* ordered In₀.₂₅Al₀.₇₅As (space group No. 160): LDA m_h* (harmonic average over directions) 0.191 m_e